Q: What does r2SCAN meta-GGA give for Co2CrGa (space group P4/mmm)?
A: The Co 3d projected DOS at the Fermi level (states/eV per Co atom) is 0.48, the Cr 3d projected DOS at the Fermi level (states/eV per Cr atom) is 1.34, the Ga 4s projected DOS at the Fermi level (states/eV per Ga atom) is 0.026 and the Ga 4p projected DOS at the Fermi level (states/eV per Ga atom) is 0.11.